DFT results

* Cd2Cr3O8 (P-1, triclinic): r2SCAN+U electron mass 13° off the [1−10] direction 3.4 m_e, effective mass of electrons at an angle of 17° to the crystallographic c axis 5.2 m_e, electron mass 17° off the [111] direction 6.0 m_e